DFT results

* P63/mmc Zr(10-10) on P63mc GaN(10-10): r2SCAN+rVV10 (remark: this method failed a lab check: work of separation) ideal work of separation 3.97 J m⁻²
* I4/m Ti5Te4(100) on Im-3m Cr(110): r2SCAN+rVV10 ideal work of separation 1.78 J m⁻², d_min (film–substrate) 2.43 angstrom, junction contact potential -1.09 eV
* R-3m Sr3V2O8(01-12) on Cmc21 BaZnF4(110): r2SCAN+rVV10 ideal work of separation 1.44 J m⁻², d_min (film–substrate) 1.96 angstrom, interfacial dipole energy 1.16 eV
* NbRu(101) on an indium monotelluride (100) substrate: r2SCAN+rVV10 ideal work of separation 2.41 J m⁻², d_min (film–substrate) 2.64 angstrom, junction contact potential 0.0643 eV
* indium monoselenide (0001) (P6̄m2) on a trigonal lanthanum oxide (0001) substrate: r2SCAN+rVV10 ideal work of separation 0.405 J m⁻², d_min (film–substrate) 3.41 angstrom, interfacial dipole energy -0.172 eV
* dimolybdenum carbide (101) on a holmium monotelluride (100) substrate: r2SCAN+rVV10 ideal work of separation 2.16 J m⁻², d_min (film–substrate) 2.26 angstrom, junction contact potential 0.74 eV
* orthorhombic barium titanate (100) on a CaIn₂P₂(0001) substrate, lattice match 2: r2SCAN+rVV10 ideal work of separation 0.991 J m⁻², d_min (film–substrate) 2.12 angstrom, interfacial dipole energy -0.436 eV
* F-43m GaAs(110) on Fm-3m CeO2(110): r2SCAN+rVV10 ideal work of separation 1.31 J m⁻², d_min (film–substrate) 1.89 angstrom, interfacial dipole energy 1.62 eV
* Cmc21 Y3GaO6(110) on I-42m NiSi3P4(102): r2SCAN+rVV10 ideal work of separation 1.54 J m⁻², d_min (film–substrate) 1.71 angstrom, interfacial dipole energy -2.65 eV
* Pm-3m RuAl(110) on P3121 AlAsO4(01-12): r2SCAN+rVV10 (remark: this method failed a lab check: work of separation) ideal work of separation 1.69 J m⁻²
* P-4m2 Si3Ge(210) [diamond structure (310)] on Pnnm FeSe2(101): r2SCAN+rVV10 ideal work of separation 1.28 J m⁻², d_min (film–substrate) 2.29 angstrom, interfacial dipole energy 0.00 eV
* silicon disulfide (010) on an antimony selenide (100) substrate: r2SCAN+rVV10 ideal work of separation 0.18 J m⁻², d_min (film–substrate) 3.51 angstrom, interfacial dipole energy -0.08 eV
* barium metaniobate (010) on a potassium sulfate (010) substrate: r2SCAN+rVV10 ideal work of separation 0.85 J m⁻², d_min (film–substrate) 2.44 angstrom, interfacial dipole energy 0.58 eV
* Fm-3m TiN(100) on Pnma CuSbS2(001): r2SCAN+rVV10 (remark: this method failed a lab check: work of separation) ideal work of separation 1.01 J m⁻²
* tantalum(110) on a germanium(110) substrate: r2SCAN+rVV10 (remark: this method failed a lab check: work of separation) ideal work of separation 3.29 J m⁻²
* F-43m TmNiSb(110) on P213 FeSi(110): r2SCAN+rVV10 ideal work of separation 3.30 J m⁻², d_min (film–substrate) 2.31 angstrom, interfacial dipole energy -1.78 eV